First-principles data

DFT-PBEsol run on HfSi2GeO8 (Cmmm, No. 65) finished: volume of the unit cell = 225.0 Å³, number of formula units Z = 2